LaSc2Ga3 (space group No. 123), -0.8% (001) biaxial strain; r²SCAN; wavenumber of the lowest-lying optical phonon at the Brillouin zone centre (negative if imaginary) 77.47 1/cm
Sr2Sn4Te5S (space group No. 12); GGA-PBEsol; wavenumber of the lowest-lying optical phonon at the Brillouin zone centre (negative if imaginary) -37.83 1/cm
In4Ga2As3Sb3 (space group P3m1); PET-MAD-S 1.6 (machine-learned potential); wavenumber of the lowest-lying optical phonon at the Brillouin zone centre (negative if imaginary) 25.66 1/cm
CdPbSn2Te4 (space group No. 10), in the MgPbSn2Te4 lattice; PET-OMAD-S (machine-learned potential); wavenumber of the lowest-lying optical phonon at the Brillouin zone centre (negative if imaginary) 23.09 1/cm
Mg2PbSnTe4 (space group Pmm2); r²SCAN; wavenumber of the lowest-lying optical phonon at the Brillouin zone centre (negative if imaginary) -30.64 1/cm
K2NbRuO6 (space group No. 225); GGA-PBEsol; wavenumber of the lowest-lying optical phonon at the Brillouin zone centre (negative if imaginary) 181.3 1/cm; λep 0.151; 300 K electron mean free path 10.69 nm
SrLa2SnO6 (space group R3); r²SCAN; wavenumber of the lowest-lying optical phonon at the Brillouin zone centre (negative if imaginary) 106.3 1/cm
HfTi2S6 (space group No. 148); rVV10; wavenumber of the lowest-lying optical phonon at the Brillouin zone centre (negative if imaginary) 32.41 1/cm